r2SCAN+DMFT at 600 K with a fixed double counting, paramagnetic predicts that Rh3CoFe4 [Im-3m, no. 229] (double counting: fixed, bands: r2scan, kelvin: 600) has a gap in the paramagnetic DMFT spectral function of 0.0 eV, a largest long-lived local moment along one axis in paramagnetic DMFT of 2.70 μ_B and a largest single-axis instantaneous local moment from dynamical mean-field theory of 2.89 μ_B.

r2SCAN+DMFT at 600 K with a fixed double counting, paramagnetic predicts that Fe2Co3Al [P-3m1] (double counting: fixed, kelvin: 600) has a gap in the paramagnetic DMFT spectral function of 0.0 eV, a largest long-lived local moment along one axis in paramagnetic DMFT of 2.49 μ_B and a largest single-axis instantaneous local moment from dynamical mean-field theory of 2.73 μ_B.